formula & symmetry & theory & remark & result \\
\hline
NbSI2 & P1, #1 & r²SCAN+rVV10 & - & calculated band gap 0.78 eV \\
I4/mmm MoSi2(001) on R3m MoS2(0001) & - & r²SCAN+rVV10 & - & shortest distance across 2.62 Å; interface dipole -0.333 eV \\
Cu3AuS2 & P1, #1 & r²SCAN & - & rms displacement at 298 K (Cu, a) 0.153 Å; rms displacement at 298 K (Cu, b) 0.184 Å; rms displacement at 298 K (Cu, c) 0.138 Å; rms displacement at 298 K (Au, a) 0.131 Å; rms displacement at 298 K (Au, b) 0.138 Å; rms displacement at 298 K (Au, c) 0.119 Å \\
LaPd5Sn2 & Immm & r²SCAN & - & states at Fermi level with spin-orbit coupling 0.60 per eV per atom \\
SrCaAl & Cmcm & r²SCAN & - & electrons per atom (filled shells, Al 3p) 3.0; band centre from the Fermi level (filled shells, Al 3p) -1.57 eV \\
HfIr2Al3 & Pmc21, #26 & r²SCAN & - & formation energy -0.87 eV/atom \\
Zn2SnS4 & I-42m, #121 & r²SCAN with spin–orbit coupling & - & valence split off energy 0.064 eV; valence spin splitting 0.00 meV; valence spin splitting coefficient α 0.07 eV Å; conduction spin splitting 0.00 meV \\
Sr2HfTaO6 & Fm-3m, #225 & r²SCAN & - & states at the Fermi level per eV per atom of its element (Sr 4d) 0.074; states at the Fermi level per eV per atom of its element (Hf 5d) 0.57; states at the Fermi level per eV per atom of its element (Ta 5d) 1.12; states at the Fermi level per eV per atom of its element (O 2p) 0.028 \\
Tm2Ni12P7 & P-6, #174 & r²SCAN & - & colour CIELAB (L*) 73; colour CIELAB (a*) 1; colour CIELAB (b*) 6; colour CIELAB (C*) 6 \\
amorphous Ge26Sb13As5Se56 & - & r²SCAN with HSE06's shift & a learned potential made the glass & refractive index at 1550 nm 3.069 \\
Fm-3m ScN(100) on Fm-3m SrO(100) & - & r²SCAN+rVV10 & - & work of separation 0.572 J/m²; shortest distance across 2.14 Å; interface dipole 1.28 eV \\
InP/In0.75Al0.25As0.4375P0.5625 heterostructure (substrate: InP(001)) & - & HSE06 with spin–orbit coupling & - & electron barrier from the first layer into the second 0.128 eV; hole barrier from the first layer into the second -0.097 eV; calculated first layer's gap 1.384 eV; calculated second layer's gap 1.415 eV \\